Simulation summary

Cd₄TeO₃ (P4̄3m, #215); PBEsol; cell volume V: 156.1 Å³; number of atoms in the cell: 8
cubic CdSe (F4̄3m, #216); PBEsol; unit cell volume (8 atoms): 225.9 Å³; volume per atom: 28.23 Å³
LiPbBr₃ (Pm3̄m, #221); SevenNet-l3i5 (machine-learned potential); unit cell volume: 209.3 Å³; number of atoms in the cell: 5
GdNiCu8Ge2 (I41/amd); PBE+U; unit-cell volume: 672.0 Å³; number of formula units Z: 4; volume per atom: 14.00 Å³
HfTi₂Ga₄ (Immm, #71); HSE06; conventional cell volume (14 atoms): 230.2 Å³
NaAgHgGeSSe3 (P1); PBEsol; unit cell volume (Z = 1): 206.6 Å³
CuSbS3 (R-3); HSE06+D3; volume of the unit cell (hexagonal axes, Z = 6): 585.3 Å³
PtCuAl₂ (P3̄m1, #164); EAM (force field); cell volume V (Z = 1): 66.80 Å³; volume per atom: 16.70 Å³
α-B (R3̄m, #166); r2SCAN; unit cell volume (hexagonal axes, 36 atoms): 260.2 Å³
BaHgSn2 (Cmcm); r²SCAN+rVV10; cell volume V (16 atoms): 499.2 Å³
GeBiGaS₄ (I4̄m2, #119); WC; unit cell volume: 304.8 Å³; number of atoms in the cell: 14; volume per atom: 21.77 Å³
α-quartz SiO₂; revPBE; conventional cell volume (Z = 3): 124.6 Å³; volume per atom: 13.84 Å³
In2PSb (R3m); PBEsol; cell volume (hexagonal axes, 12 atoms): 357.0 Å³; volume per atom: 29.75 Å³
NbPSe (Immm, #71); SevenNet-0 (machine-learned potential); volume of the conventional unit cell: 218.2 Å³; number of atoms in the cell: 12
Nb₄TaCN₄ (P6̄m2, #187); HSE12s+SOC; cell volume V: 107.1 Å³; number of atoms in the cell: 10
Cd₂STe (P4̄m2, #115); PET-MAD-S 1.6 (machine-learned potential); volume of the conventional unit cell: 120.1 Å³; number of atoms in the cell: 4
Zn₂Cd₃STe₄ (Cm, #8); PET-MAD-S 1.6 (machine-learned potential); cell volume V: 603.6 Å³; number of formula units Z: 2
GeH2Cl2 (C2/m); r²SCAN+rVV10; volume of the conventional unit cell (10 atoms): 212.2 Å³; volume per atom: 21.22 Å³
Ru₃InSiGe (I4/mmm, #139); PBEsol; unit-cell volume: 336.1 Å³; number of formula units Z: 4
romarchite (SnO); LDA; unit cell volume (Z = 2): 67.83 Å³
Y₃Pt₄Zn₂ (C2/m, #12); r2SCAN; cell volume V: 358.4 Å³; number of formula units Z: 2
FeAl (P2₁/m, #11); r2SCAN; unit-cell volume (Z = 4): 101.7 Å³
W₂MoS₆ (Cm, #8); PBE+D3(BJ); unit-cell volume (18 atoms): 311.3 Å³
TiTaB₂ (Amm2, #38); SevenNet-l3i5 (machine-learned potential); cell volume V: 88.12 Å³; number of atoms in the cell: 8; volume per atom: 11.02 Å³